First-principles data

Q: What does DFT (LDA) give for BAl2As3 [P3m1, #156]?
A: The computed smallest valence-to-conduction band gap at the same k-point is 0.382 eV.

Task: estimate the r2SCAN+rVV10 result for KHgBi [P6_3/mmc, #194].
Answer: calculated density 6.98 g/cc, ΔE vs. competing phases -1 meV/atom, cohesive energy 1.76 eV per atom and electronic DOS g(EF) 0.06 per eV per atom

Task: estimate the r2SCAN+rVV10 result for CaAlNbO5 [C2/c].
Answer: formation energy per atom -3.25 eV per atom

Task: estimate the DFT (LDA) result for ordered In0.5Al0.5N [P3m1, #156] (-1% biaxial strain in the (0001) plane).
Answer: lowest optical-branch frequency at the BZ center (negative for an imaginary mode) 143.9 cm-1

Task: estimate the DFT-r2SCAN result for NdTc2Si2 [I4/mmm, #139] (no spin).
Answer: calculated density 7.39 g/cc and electronic DOS g(EF) 0.935 per eV per atom

Task: estimate the PBE+D3(BJ) result for the point defect Pb_Li in Na2Li2Ba3SrH12 [P-4m2, #115] (1 in 4) (remark: doubtful: the moment doesn't fit the electron count, so bands are partly filled on this k-mesh).
Answer: computed width of the largest electronic gap close to EF 1.420 eV and computed HOMO-LUMO gap 0.000 eV

Task: estimate the DFT-HSE06 result for LiMg6GaO8 [P4/mmm].
Answer: mean atomic volume 9.2 Å3/atom

Task: estimate the DFT-r2SCAN result for Ba3Pt2AuAs3 [P-62m, #189].
Answer: calculated density 8.48 g/cc, cohesive energy 4.40 eV per atom and electronic DOS g(EF) 0.34 per eV per atom

Q: What does DD-RSH-CAM with spin-orbit coupling give for Al3AsP2 [Cmc2_1, #36]?
A: The computed Eg is 2.69 eV.

Q: What does r2SCAN+rVV10 give for Cs3Li2Au3Se4 [P2/m]?
A: The calculated density is 5.82 g/cc and the cohesive energy is 3.25 eV per atom.

Q: What does DFT-PBE give for NaLi(BF4)2 [F-43m, #216]?
A: The mean atomic volume is 12.0 Å3/atom.

Q: What does r2SCAN+rVV10 give for Li2AuSb [F-43m, #216]?
A: The calculated density is 7.96 g/cc, the ΔE vs. competing phases is 1 meV/atom, the cohesive energy is 3.02 eV per atom and the electronic DOS g(EF) is 0.05 per eV per atom.